Computed values

AgZn2O(BO3) in Pbca was studied in HSE, where its volume of the conventional unit cell equals 866.6 Å³ and its number of atoms in the cell equals 64.
monoclinic MnPdO₄ in P2₁/c, #14 was studied in r²SCAN+U, where its unit cell volume (Z = 2) equals 118.2 Å³.
CuPt-ordered Ga₂PAs in R3m, #160 was studied in PET-MAD-S 1.6 (machine-learned potential), where its unit cell volume (hexagonal axes, 12 atoms) equals 257.9 Å³.
Within GGA-PBE, orthorhombic samarium orthoaluminate in Pnma, #62 is found to have a volume of the unit cell of 215.0 Å³ and a number of formula units Z of 4.
Within GGA-PBE, rhombohedral K₃LuCl₆ in R3̄c, #167 is found to have a unit-cell volume (hexagonal axes, 60 atoms) of 1971 Å³ and a volume per atom of 32.85 Å³.
orthorhombic PdNi₂AgSn₂ in Cmmm, #65 was studied in r²SCAN, where its unit cell volume equals 213.9 Å³ and its number of formula units Z equals 2.
Within r²SCAN+rVV10, CaZn2Sb2 in P-3m1 is found to have a unit cell volume (5 atoms) of 125.5 Å³ and a volume per atom of 25.09 Å³.
MgAg6Al in P-6m2 was studied in GGA-PBEsol, where its unit cell volume (8 atoms) equals 132.2 Å³.
tetragonal Sr₂TiZrO₆ in P4/mmm, #123 was studied in MS2, where its cell volume V equals 131.2 Å³, its number of formula units Z equals 1 and its volume per atom equals 13.12 Å³.
Within GGA-PBEsol, monoclinic HfGa₂F₈ in C2/m, #12 is found to have a unit cell volume (Z = 2) of 314.6 Å³.
Within PET-OMAD-S (machine-learned potential), defect chalcopyrite zinc gallium telluride is found to have a unit cell volume of 413.3 Å³ and a number of formula units Z of 2.
V2Fe3Ni3 in Pmmm was studied in PET-OMat-S (machine-learned potential), where its cell volume V equals 90.91 Å³ and its number of atoms in the cell equals 8.
Within GGA-PBEsol, LiBi in Pm-3m is found to have a volume of the unit cell of 45.26 Å³ and a number of formula units Z of 1.
Within vdW-DF, K5Sr2Bi3 in I4/mmm is found to have a unit-cell volume (Z = 2) of 918.4 Å³.
Rh5PtAu2Zn4 in I4/mmm was studied in r²SCAN+SOC, where its volume of the conventional unit cell (24 atoms) equals 341.0 Å³.
Within GGA-PBEsol, Hf5Fe4Cu in P4/mmm is found to have a volume of the conventional unit cell (10 atoms) of 151.7 Å³.
rhombohedral CdCuSSe in R3m, #160 was studied in SevenNet-0 (machine-learned potential), where its unit cell volume (hexagonal axes) equals 228.0 Å³, its number of formula units Z equals 3 and its volume per atom equals 19.00 Å³.
triclinic Cs₂Ag₂ZrS₃Se in P1, #1 was studied in optB88-vdW, where its cell volume equals 274.1 Å³, its number of formula units Z equals 1 and its volume per atom equals 30.46 Å³.
Within HSE, TlAlO2 in Fd-3m is found to have a volume of the conventional unit cell (Z = 8) of 514.2 Å³.
Within r²SCAN, tetragonal TiNbZn₆ in P4/mmm, #123 is found to have a volume of the unit cell of 117.7 Å³, a number of atoms in the cell of 8 and a volume per atom of 14.72 Å³.
Within r²SCANh, tetragonal potassium pentafluoroaluminate in P4/mmm, #123 is found to have a conventional cell volume of 127.8 Å³ and a number of formula units Z of 1.
monoclinic Au₂CdSn in Pm, #6 was studied in r²SCAN, where its conventional cell volume (Z = 1) equals 84.04 Å³.
BaPtSe in P63/mmc was studied in PET-OMAD-S (machine-learned potential), where its cell volume (Z = 2) equals 149.3 Å³.
Within AM05, tetragonal Ga₂TeS in P4/mmm, #123 is found to have a volume of the conventional unit cell of 86.50 Å³ and a number of formula units Z of 1.